DFT results

PtIrHf2 (Cmcm) by r²SCAN -> interband ε2 (3 eV) 13, interband ε2 (5 eV) 13
Sr2Ag4SbAs3 (P-4m2) by r²SCAN -> interband ε2 (0.5 eV) 41, interband ε2 (0.75 eV) 18, interband ε2 (1 eV) 9.2, interband ε2 (1.25 eV) 7.1, interband ε2 (1.5 eV) 5.4, interband ε2 (2 eV) 5.7
Ga2InPt8 (C2/m) by r²SCAN -> interband ε2 (0.5 eV) 81, interband ε2 (0.75 eV) 58, interband ε2 (1 eV) 45, interband ε2 (1.25 eV) 37, interband ε2 (1.5 eV) 31, interband ε2 (2 eV) 21
AlCrGe (Fdd2) by r²SCAN -> interband ε2 (0.5 eV) 39, interband ε2 (0.75 eV) 32, interband ε2 (1 eV) 19, interband ε2 (1.25 eV) 19, interband ε2 (1.5 eV) 24, interband ε2 (2 eV) 17
AuPd2Ca (R-3m) by r²SCAN -> interband ε2 (0.5 eV) 47, interband ε2 (0.75 eV) 30, interband ε2 (1 eV) 32, interband ε2 (1.25 eV) 37, interband ε2 (1.5 eV) 30, interband ε2 (2 eV) 20
AlPt5Sc (P4/mmm) by r²SCAN -> interband ε2 (0.5 eV) 22, interband ε2 (0.75 eV) 35, interband ε2 (1 eV) 28, interband ε2 (1.25 eV) 19, interband ε2 (1.5 eV) 27, interband ε2 (2 eV) 25
ZrIrAl (Pnma) by r²SCAN -> interband ε2 (0.5 eV) 40, interband ε2 (0.75 eV) 53, interband ε2 (1 eV) 45, interband ε2 (1.25 eV) 31, interband ε2 (1.5 eV) 25, interband ε2 (2 eV) 18
In3Ni2Ba (Cmcm) by r²SCAN -> interband ε2 (3 eV) 11, interband ε2 (5 eV) 7.4
CuPtZr (I4mm) by r²SCAN -> interband ε2 (3 eV) 13, interband ε2 (5 eV) 13
Sn3Nb12As (Pmmm) by r²SCAN -> interband ε2 (3 eV) 21, interband ε2 (5 eV) 9.4
In7CuSr2 (P-4m2) by r²SCAN -> interband ε2 (0.5 eV) 41, interband ε2 (0.75 eV) 28, interband ε2 (1 eV) 27, interband ε2 (1.25 eV) 26, interband ε2 (1.5 eV) 31, interband ε2 (2 eV) 25
Sn3PSe2 (I4/mmm) by r2SCAN+rVV10 -> interband ε2 (3 eV) 19, interband ε2 (5 eV) 4.6
In5Y6Li (Cmmm) by r²SCAN -> interband ε2 (3 eV) 12, interband ε2 (5 eV) 5.4
Os2PuSi2 (I4/mmm) by r²SCAN -> interband ε2 (0.5 eV) 24, interband ε2 (0.75 eV) 33, interband ε2 (1 eV) 35, interband ε2 (1.25 eV) 33, interband ε2 (1.5 eV) 24, interband ε2 (2 eV) 14
Hf4N3 (C2/m) by r²SCAN -> interband ε2 (0.5 eV) 29, interband ε2 (0.75 eV) 21, interband ε2 (1 eV) 18, interband ε2 (1.25 eV) 17, interband ε2 (1.5 eV) 15, interband ε2 (2 eV) 16
ScCrRu2C (P4/mmm) by r²SCAN -> interband ε2 (3 eV) 22, interband ε2 (5 eV) 9.4
Pd2CuAg2 (C2/c) by r²SCAN -> interband ε2 (3 eV) 9.9, interband ε2 (5 eV) 4.7
PdAsTe4 (P2/m) by r2SCAN+rVV10 -> interband ε2 (3 eV) 20, interband ε2 (5 eV) 3.8
La3Pd5Ge (Imma) by r²SCAN -> interband ε2 (3 eV) 12, interband ε2 (5 eV) 8.4
ZnNiSc2 (P4/mmm) by r²SCAN -> interband ε2 (0.5 eV) 60, interband ε2 (0.75 eV) 32, interband ε2 (1 eV) 18, interband ε2 (1.25 eV) 12, interband ε2 (1.5 eV) 7.7, interband ε2 (2 eV) 7.5
Ga3AuY3 (C2/m) by r²SCAN -> interband ε2 (3 eV) 9.8, interband ε2 (5 eV) 9.8
Ti4VBi2 (I4/mcm) by r²SCAN -> interband ε2 (0.5 eV) 25, interband ε2 (0.75 eV) 24, interband ε2 (1 eV) 27, interband ε2 (1.25 eV) 32, interband ε2 (1.5 eV) 31, interband ε2 (2 eV) 26
Y4PtPTe2 (P2/m) by r2SCAN+rVV10 -> interband ε2 (0.5 eV) 38, interband ε2 (0.75 eV) 22, interband ε2 (1 eV) 9.1, interband ε2 (1.25 eV) 5.6, interband ε2 (1.5 eV) 4.2, interband ε2 (2 eV) 3.0
LiTlTeSe3 (Cmcm) by r2SCAN+rVV10 -> interband ε2 (0.5 eV) 16, interband ε2 (0.75 eV) 8.8, interband ε2 (1 eV) 7.7, interband ε2 (1.25 eV) 11, interband ε2 (1.5 eV) 14, interband ε2 (2 eV) 24